Computed values

| Compound | Space group | Method | Result |
|---|---|---|---|
| Pt15CoMn4 | P4/mmm | r²SCAN | unit cell volume (20 atoms) 297.0 Å³ |
| MgHf2C | Cmcm | PET-OMAD-S (machine-learned potential) | unit cell volume 275.8 Å³; number of atoms in the cell 16 |